DFT results

WSi2N4 (space group P63/mmc) | DFT-PBE | mass density 6.13 g/cc | energy above the convex hull of competing phases -75 meV per atom | cohesive energy (E_coh) 6.44 eV/atom
HfPbO3 (space group R3c) | hybrid DFT (HSE06) | formation energy from the elements -2.57 eV/atom